With r2SCAN, we obtain for Sc2MgNi2 [P4/mbm] a hyperbolic bandwidth of 0.00 eV and an average interband ε₂ between 800 and 2500 nm of 42.

Calculations on the Ti-Pd-Cu compound TiPd$_{14}$Cu [P4/mmm, no. 123] with r2SCAN yield a hyperbolic bandwidth of 0.00 eV and an average interband ε₂ between 800 and 2500 nm of 63.

Calculations on the Th-In compound Th$_3$In$_5$ [Cmcm, no. 63] with r2SCAN yield a hyperbolic bandwidth of 0.00 eV and an average interband ε₂ between 800 and 2500 nm of 42.

With r2SCAN, we obtain for Y$_2$Ir$_4$CuGe$_3$ (yttrium iridium copper germanide) [P$\bar{4}$m2, no. 115] a hyperbolic bandwidth of 0.00 eV and an average interband ε₂ between 800 and 2500 nm of 31.

With r2SCAN, we obtain for the Mg-Zn compound Mg$_2$Zn [P$\bar{6}$2m, no. 189] a hyperbolic bandwidth of 0.00 eV and an average interband ε₂ between 800 and 2500 nm of 77.

With r2SCAN, we obtain for Au$_6$SnSb (gold tin antimonide) [I4/mmm, no. 139] a hyperbolic bandwidth of 0.00 eV and an average interband ε₂ between 800 and 2500 nm of 58.

With r2SCAN, we obtain for Nb$_2$As (niobium arsenide) [Pnma, no. 62] a hyperbolic bandwidth of 0.00 eV and an average interband ε₂ between 800 and 2500 nm of 52.

With r2SCAN, we obtain for LaPt2In [R-3m] a hyperbolic bandwidth of 0.00 eV and an average interband ε₂ between 800 and 2500 nm of 30.

With r2SCAN, we obtain for Sr$_2$Pt$_4$Zn$_3$Sb (strontium platinum zinc antimonide) [P$\bar{4}$m2, no. 115] a hyperbolic bandwidth of 0.00 eV and an average interband ε₂ between 800 and 2500 nm of 38.

Calculations on the Ca-Ag-In compound CaAgIn$_6$ [P4/mmm, no. 123] with r2SCAN yield a hyperbolic bandwidth of 0.00 eV and an average interband ε₂ between 800 and 2500 nm of 47.

With r2SCAN, we obtain for the Ca-La-Mg compound CaLaMg [I4mm, no. 107] a hyperbolic bandwidth of 0.00 eV and an average interband ε₂ between 800 and 2500 nm of 45.

With r2SCAN+rVV10, we obtain for 2H-niobium disulfide a hyperbolic bandwidth of 0.10 eV and an average interband ε₂ between 800 and 2500 nm of 8.8.

With r2SCAN, we obtain for the Ca-Ni-Au compound Ca$_2$Ni$_2$Au [Immm, no. 71] a hyperbolic bandwidth of 0.00 eV and an average interband ε₂ between 800 and 2500 nm of 30.

With r2SCAN, we obtain for the V-Pt-Ga compound V$_2$PtGa [P4/mmm, no. 123] a hyperbolic bandwidth of 0.00 eV and an average interband ε₂ between 800 and 2500 nm of 27.

With r2SCAN, we obtain for BaCu$_4$SbAs$_2$ [P4/mmm, no. 123] a hyperbolic bandwidth of 0.00 eV and an average interband ε₂ between 800 and 2500 nm of 23.

With r2SCAN+rVV10, we obtain for the Sr-Rh-Ir compound Sr$_6$RhIr [C2/m, no. 12] a hyperbolic bandwidth of 0.00 eV and an average interband ε₂ between 800 and 2500 nm of 23.